Simulation summary

Compound & Space group & Functional & Calculated minimum vertical band gap in the presence of SOC [eV] \\
\hline
C14H16Cl2PtS2 & P-1 & r2SCAN+rVV10 & 2.67 \\
TlCaSbI$_{6}$ & P312, no. 149 & r2SCAN+rVV10 & 2.02 \\